crystal, functional, remark, result
Fd-3m NdMg2(100) on Fm-3m Ir(100), r2SCAN+rVV10, -, work per unit area to separate the interface into two free surfaces 4.39 J/m²; shortest interatomic distance across the interface 2.66 angstrom; contact potential across the interface -2.66 eV
La₄O₄Se₃(110)/AgSbF₆(110), r2SCAN+rVV10, -, work per unit area to separate the interface into two free surfaces 1.11 J/m²; shortest interatomic distance across the interface 1.88 angstrom; interface dipole potential step ΔV -0.73 eV
Rh(001) on LaAlO3(11−20) (rhombohedral perovskite structure), r2SCAN+rVV10, this method failed a lab check: a work of adhesion's change between two substrates, reversible work per unit area to separate the interface into two free surfaces 1.72 J/m²; interfacial work of adhesion (bounded above by 2γ of the metal) 1.72 J/m²; wetting angle θ 116 deg
Ru(0001)/fcc Co(111), r2SCAN+rVV10, -, work per unit area to separate the interface into two free surfaces 4.90 J/m²; shortest interatomic distance across the interface 2.35 angstrom; contact potential across the interface -0.226 eV